Calculated properties

monoclinic Ba$_4$Zn$_2$Sb$_3$P in Cm / HSE06 / mean distance between the antimony site and the 2 closest atoms 2.797 Å